Calculated properties

Sc3ZrAs2 (space group P-4m2, tetragonal)
functional: PBEsol
resistivity ρ at 300 K: 48.7 μΩ-cm

PtSnSi (space group R-3m)
functional: r2SCAN
resistivity ρ at 300 K: 16.0 μΩ-cm

Ti5ReOs4 (space group R-3m, rhombohedral)
functional: r2SCAN
resistivity ρ at 300 K: 5.1 μΩ-cm

BaCuInSn (space group R3m, rhombohedral), on the lattice of BaPdInSn
functional: r2SCAN
resistivity ρ at 300 K: 55.7 μΩ-cm

MgPd5Zn2 (space group I4/mmm, tetragonal)
functional: r2SCAN
resistivity ρ at 300 K: 7.4 μΩ-cm

CaYS2 (space group R-3m)
functional: r2SCAN
resistivity ρ at 300 K: 22.3 μΩ-cm

Cu2AsTe (space group P-6m2, hexagonal)
functional: PBEsol
resistivity ρ at 300 K: 15.4 μΩ-cm

Hf3C2N (space group I4/mmm, tetragonal)
functional: PBEsol
resistivity ρ at 300 K: 12.2 μΩ-cm

YScSi (space group P4/nmm, tetragonal)
functional: PBEsol
resistivity ρ at 300 K: 83.9 μΩ-cm

ErPtSn (space group P-62m, hexagonal)
functional: r2SCAN
resistivity ρ at 300 K: 30.0 μΩ-cm

delta′-NbN (space group P63/mmc)
functional: PBEsol
resistivity ρ at 300 K: 14.7 μΩ-cm
measured: NbN (phase not stated): resistivity 60 μΩ cm (300 K, prepared by powder nitridation)

Sc2GeSe (space group R-3m, rhombohedral)
functional: r2SCAN
resistivity ρ at 300 K: 25.0 μΩ-cm

Ti2Rh6B (space group Fm-3m, cubic)
functional: r2SCAN
resistivity ρ at 300 K: 18.0 μΩ-cm

L21 ScCu2In
functional: r2SCAN
resistivity ρ at 300 K: 14.0 μΩ-cm

Sc3NiPt2In3 (space group P-62m)
functional: r2SCAN
resistivity ρ at 300 K: 38.0 μΩ-cm

BaIr2P2 (space group I4/mmm, tetragonal)
functional: PBEsol
resistivity ρ at 300 K: 36.4 μΩ-cm

Hf3Cu4Si2 (space group P-62m)
functional: r2SCAN
resistivity ρ at 300 K: 53.0 μΩ-cm